Simulation summary

crystal & symmetry & case & method & Seebeck coefficient at 300 K (doping 1e+18 per cm³) [μV/K] & Seebeck coefficient at 300 K (doping 1e+19 per cm³) [μV/K] & Seebeck coefficient at 300 K (doping 1e+20 per cm³) [μV/K] & Seebeck coefficient at 300 K (doping 1e+21 per cm³) [μV/K] \\
\hline
orthorhombic Ba$_{2}$ZnHfS$_{5}$ & Cmc2$_{1}$ & mobile electrons & HSE06 + SOC & -458 & -265 & -105 & -17 \\
tetragonal PtSO$_{4}$ & P4$_{2}$/m & p-type conduction & r2SCAN + SOC & 716 & 518 & 325 & 155 \\